r2SCAN predicts that a random substitutional alloy of Gd0.125Y0.875AlO3 [#62] has an interaction parameter of 0.035 eV per shared site, a density of 5.61 g/cm³ and a volume above Vegard's law of 0.0 %.